compound & symmetry & system & method & result \\
\hline
CeCr2IO8 & Cmmm & - & r²SCAN & energy above hull 244 meV/atom; cohesive energy 4.75 eV/atom; states at Fermi level 0.16 per eV per atom; unenhanced Sommerfeld coefficient 4.6 mJ/(mol K²); density 5.80 g/cm³; formation energy with spin-orbit coupling -1.835 eV/atom \\
A15 V$_3$Au & - & +2% uniaxial strain along [110] & PBEsol+DMFT & electronic heat capacity coefficient γ 38.176 mJ/(mol K²) \\
Sr$_3$La$_2$Sb$_4$ & P4$_1$2$_1$2 & - & PET-MAD, harmonic, on a structure that the potential relaxed and DFT didn't & ratio of the lowest phonon gap's upper edge to its lower (1 if there is no gap) by a learned potential 1; zero-point energy by a learned potential 17.2 meV per atom; vibrational entropy at 298 K by a learned potential 427.5 J/(mol K) \\
YTiGe & I4/mmm & - & r²SCAN & isochoric heat capacity (50 K) 18.6 J/(mol K); isochoric heat capacity (100 K) 47.7 J/(mol K); isochoric heat capacity (200 K) 66.3 J/(mol K); isochoric heat capacity (298 K) 70.8 J/(mol K); isochoric heat capacity (600 K) 73.8 J/(mol K); isochoric heat capacity (1000 K) 74.4 J/(mol K) \\
compound CoSn & - & - & r²SCAN & volume change on forming from the elements -13.1 %; heat of formation -2.34 kJ/mol; energy above competing phases -1.94 kJ/mol; Young's modulus 207 GPa; bulk modulus 144 GPa; shear modulus 82 GPa \\
Cu$_3$Ag & Imma & - & r²SCAN & energy above hull 87 meV/atom; cohesive energy 3.55 eV/atom; states at Fermi level 0.28 per eV per atom; unenhanced Sommerfeld coefficient 2.60 mJ/(mol K²); density 9.58 g/cm³ \\
HTeSe$_2$ & C2/m & - & r²SCAN+rVV10 & energy above hull 50 meV/atom; cohesive energy 2.52 eV/atom; states at Fermi level 0.20 per eV per atom; unenhanced Sommerfeld coefficient 1.88 mJ/(mol K²); density 4.89 g/cm³; formation energy with spin-orbit coupling 0.040 eV/atom \\
Sc5CoRh2 & Pbam & - & r²SCAN & energy above hull 38 meV/atom; cohesive energy 5.06 eV/atom; states at Fermi level 0.42 per eV per atom; unenhanced Sommerfeld coefficient 7.84 mJ/(mol K²); density 5.64 g/cm³ \\
T2-MgAl$_2$C$_2$ & P-3m1 & - & r²SCAN & vibrational entropy (50 K) 1.5 J/(mol K); vibrational entropy (100 K) 10.5 J/(mol K); vibrational entropy (200 K) 40.0 J/(mol K); vibrational entropy (298 K) 70.0 J/(mol K); vibrational entropy (600 K) 141.0 J/(mol K); vibrational entropy (1000 K) 200.5 J/(mol K) \\
MnGaSn & I4/mmm & - & r²SCAN & isochoric heat capacity (50 K) 28.2 J/(mol K); isochoric heat capacity (100 K) 54.6 J/(mol K); isochoric heat capacity (200 K) 68.7 J/(mol K); isochoric heat capacity (298 K) 72.0 J/(mol K); isochoric heat capacity (600 K) 74.1 J/(mol K); isochoric heat capacity (1000 K) 74.7 J/(mol K) \\
Sc$_2$AsSe & R3m & - & r²SCAN & energy above hull 86 meV/atom; cohesive energy 5.04 eV/atom; states at Fermi level 0.64 per eV per atom; unenhanced Sommerfeld coefficient 6.04 mJ/(mol K²); density 4.87 g/cm³ \\
HfTi$_2$N$_2$ & Immm & at 10 GPa & PBEsol+DMFT & electronic heat capacity coefficient γ 5.715 mJ/(mol K²) \\